Calculated properties

DFT-HSE06 predicts that Ta on Si's site in HfSiO4 (I41/amd) has an emission width at 300 K (hole capture at charge 0) of 0.75 eV.
DFT-PBEsol predicts that LaHg$_{2}$Bi (Fm$\bar{3}$m) has a volume of 26.8 Å³ per atom.
r2SCAN+U shifted to the HSE06 gap predicts that MnV3O9 (C2/c) has a computed onset above band gap of 0.03 eV, an onset of direct absorption at 10 per μm of 3.66 eV, a direct absorption at 589 nm of 0.00 per μm and an efficiency of an ideal solar cell 0.5 μm thick by direct absorption of 8.1 %.
DFT-HSE06 predicts that arsenic on the sulfur site (As$_{S}$) in Al$_{5}$As$_{3}$S$_{3}$ (Pmm2) (2h position, fractional coordinates 0.5, 0.34, 0.27) has a transition level above valence band (0/-1) of 0.85 eV and a transition level below conduction band (0/-1) of 1.46 eV.
DFT-r2SCAN gives Lu$_{2}$Ru$_{3}$Si$_{5}$ (P4/mnc) a reflectance (450 nm) of 47 %, a reflectance (550 nm) of 46 %, a reflectance (633 nm) of 47 % and a reflectance (650 nm) of 47 %.
DFT-r2SCAN predicts that Au$_{3}$Zn$_{2}$Al (Cmmm) has a mean Bader charge (Au) of -1.04 e, a mean Bader charge (Zn) of 0.61 e and a mean Bader charge (Al) of 1.90 e.
DFT-r2SCAN predicts that MnNi4Pd (F-43m) has a permittivity at 633 nm (ε1) of -4.1 and a permittivity at 633 nm (ε2) of 23.
r2SCAN+rVV10 predicts that anti-Ruddlesden-Popper Ca$_{4}$Sb$_{2}$O has a mean electron mass of 0.26 electron masses.
DFT-r2SCAN predicts that fluorite-type PtIn$_{2}$ has a strongest Raman line of 134 cm-1.
DFT-r2SCAN gives Sr$_{2}$Rh$_{3}$AuSn$_{4}$ (P$\bar{4}$m2) a plasma frequency of 4.18 eV, a rms Fermi velocity of 5.16 ×10⁵ m/s, a resistivity times mean free path of 15.1 ×10⁻¹⁶ Ω m², a lowest plasma frequency of 2.70 eV, a highest plasma frequency of 4.75 eV and a resistivity times mean free path along best axis of 11.7 ×10⁻¹⁶ Ω m².
DFT-HSE06 gives a niobium-on-copper substitution (Nb$_{Cu}$) in Cu3Au-type PdCu$_{3}$ (1 of 24 replaced) a density of states within about 0.4 eV of the Fermi level of 0.212 states/eV per atom.
DFT-r2SCAN gives NiRh$_{4}$Cu (P4/mmm) a site moments (Ni) of 0.94 μB and a site moments (Cu) of 0.06 μB.
DFT-r2SCAN predicts that NiAuZn (Cm) has a states at the Fermi level per eV per atom of its element (Ni 3d) of 0.69, a states at the Fermi level per eV per atom of its element (Au 5d) of 0.065 and a states at the Fermi level per eV per atom of its element (Zn 3d) of 0.006.
DFT-r2SCAN predicts that Sr2AgGa2 (C2/m) has an elastic constant (C44) of 24.6 GPa, an elastic constant (C55) of 17.5 GPa, an elastic constant (C66) of 23.1 GPa, an elastic constant (C15) of -12.0 GPa, an elastic constant (C25) of -1.3 GPa and an elastic constant (C35) of -3.6 GPa.
r2SCAN shifted to the HSE06 gap predicts that ScCoH$_{3}$ (Cmcm) has a computed onset above band gap of 0.47 eV, an onset of direct absorption at 10 per μm of 1.25 eV, a direct absorption at 589 nm of 47 per μm and an efficiency of an ideal solar cell 0.5 μm thick by direct absorption of 10.4 %.
DFT-r2SCAN predicts that AgAlSiTe4 (I-4) has an elastic Debye temperature of 198.8 K.
DFT-r2SCAN predicts that Sr$_{3}$TiMo$_{2}$O$_{9}$ (C2) has a mean spins with what they induce (Mo) of 1.49 μB.
SevenNet-0 (machine-learned potential) gives HfV$_{2}$Mn$_{3}$ (P4/mmm) a volume of 13.0 Å³ per atom.
DFT-r2SCAN predicts that Rb2KZrOF5 (I4mm) has a quadrupole coupling size (K) of 1.38 MHz, a highest NQR line (K) of 0.689 MHz, a field gradient Vzz (Zr) of -10.2 ×10²¹ V/m², a field gradient's asymmetry (Zr) of 0.00, a quadrupole coupling size (Zr) of 43.5 MHz and a highest NQR line (Zr) of 13.1 MHz.
r2SCAN shifted to the HSE06 gap predicts that Ag3VS4 (Pmn21) has a computed onset above band gap of 0.37 eV, an onset of direct absorption at 10 per μm of 1.89 eV, a direct absorption at 589 nm of 29 per μm and an efficiency of an ideal solar cell 0.5 μm thick by direct absorption of 20.9 %.
r2SCAN with HSE06 band edges predicts that the arsenic vacancy (V$_{As}$) in ZnSiAsP (Cc) has a transition level above valence band (+1/0) of 0.69 eV, a transition level below conduction band (+1/0) of 1.11 eV, a transition level above valence band (0/-1) of 1.18 eV and a transition level below conduction band (0/-1) of 0.63 eV.
DFT-PBEsol gives L10 FeNi (P4/mmm) a phonon-limited resistivity at 300 K along the best direction of 2.64 μΩ cm, a mean spin polarisation of a current that phonons alone scatter of 75 %, a size of the mean spin polarisation of a current that phonons alone scatter of 75 % and a largest spin polarisation along any direction of a current that phonons alone scatter of 77 %.
DFT-r2SCAN predicts that Ti$_{2}$FePd$_{9}$ (P4/mmm) has a states at the Fermi level of 0.26 per eV per atom.
r2SCAN + SOC gives hole carriers in CaSb$_{2}$Te$_{4}$ (R$\bar{3}$m) (remark: The undoped crystal's own electrons and holes change the coefficient by 10 μV/K or more up to 10¹⁸ per cm³ at 600 K and up to 10¹⁹ at 900 K, and the second set's often at heavier doping and lower temperature too. Those values, of which some even have their sign reversed, hang on the gap, and on giving electrons and holes the same relaxation time. r2SCAN usually makes a gap too narrow. HSE06 gives these bands a gap of 0.53 eV) a Seebeck coefficient at 600 K (doping 1e+18 per cm³) of 255 μV/K, a Seebeck coefficient at 600 K (doping 1e+19 per cm³) of 289 μV/K, a Seebeck coefficient at 600 K (doping 1e+20 per cm³) of 132 μV/K and a Seebeck coefficient at 600 K (doping 1e+21 per cm³) of 50 μV/K.